First-principles data

Ag₅AlS₄ in I4̄, No. 82
functional: r²SCAN+rVV10
net moment: 0.00 μB/formula unit

K₂TcO₄ in I4/mmm, No. 139
functional: r²SCAN
net magnetic moment: 0.00 μB/formula unit

RbFeCl₃ in Cmmm, No. 65
functional: r²SCAN+U+rVV10
total magnetic moment: 0.00 μB per formula unit

Bi₂GaSe₄Cl in C2/m, No. 12
functional: r²SCAN
total spin moment per formula unit: 0.00 μB